First-principles data

compound; symmetry; functional; remark; result
hexagonal LaAg3Sc2O6; P6_3/mcm; DFT (r2SCAN); -; net magnetic moment 0.00 μB per formula unit
tetragonal La3Ag2In; P4/mmm; DFT (r2SCAN); -; magnetic moment 0.00 μB/formula unit
Cu3TaSe4; I-42m; r2SCAN+rVV10; -; net magnetic moment 0.00 μB/formula unit
Pb2YSbO6; Fm-3m; DFT (r2SCAN); -; magnetic moment 0.00 μB/formula unit
monoclinic KBaGeSi3; P2_1; DFT (r2SCAN); -; total magnetic moment per formula unit 0.00 μB
monoclinic Ti3NbW2C6; C2/m; DFT (PBEsol); -; net magnetic moment 0.00 μB per formula unit
trigonal Ba3ThTl2Sn6; P-3m1; vdW-DF-cx; -; net magnetic moment 0.00 μB per formula unit
tetragonal Pb2RuSnO6; P4/mmm; SCAN; doubtful: a missing or small moment may come from starting with too little spin, or none; total magnetic moment 0.00 μB per formula unit
rhombohedral ThNI; R-3m; HSE06+D3; -; net moment 0.00 μB/formula unit
RuCo2Ni2; C2/m; hybrid DFT (HSE06); "doubtful: the cell isn't fully relaxed; another spin order may be lower"; net magnetic moment 7.37 μB/formula unit
rhombohedral Ge2NbO6; R-3m; DFT (r2SCAN); the magnetic order is undecided; magnetic moment 0.43 μB per formula unit
cubic Cu6NiGeS8; F-43m; DFT (r2SCAN); -; total spin moment per formula unit 0.82 μB
tetragonal Cs2Cd6S7; P4_2nm; r2SCAN+rVV10; -; net moment per formula unit 0.00 μB
tetragonal CrGeO4; I4_1/a; hybrid DFT (HSE06); -; magnetic moment 2.00 μB per formula unit
monoclinic KFeTe2; C2/c; DFT (r2SCAN); -; total spin moment 0.00 μB per formula unit
tetragonal Fe5Ni; P4/mmm; hybrid DFT (HSE06); not the ground state; net moment 15.81 μB/formula unit